Simulation summary

| crystal | symmetry | case | method | remark | result |
|---|---|---|---|---|---|
| hexagonal Th-Ag-In compound ThAgIn | P63/mmc | Ag_In–In_Ag double antisite, charge: 0 | DFT-r2SCAN | - | energy cost of swapping two nearby atoms 0.11 eV |
| monoclinic Rb2NaPaS4 (rubidium sodium protactinium sulfide) | P2/m | - | r2SCAN+rVV10 | - | principal EFG component Vzz at the Na site 0.39 ×10²¹ V/m²; quadrupole asymmetry parameter for sodium 0.87; magnitude of e²qQ/h at the Na site 0.991 MHz; highest-frequency Na NQR line 0.555 MHz; principal EFG component Vzz at the Pa site 29.0 ×10²¹ V/m²; quadrupole asymmetry parameter for protactinium 0.78 |
| tetragonal Y-Fe-Pd compound YFePd6 | P4/mmm | - | DFT-r2SCAN | - | Js 0.40 T; P(EF) -27 % |
| V3Bi on amorphous HfO2 | - | - | r2SCAN with HSE06 band edges | a learned potential made the glass; doubtful | Schottky barrier Φp 3.96 eV |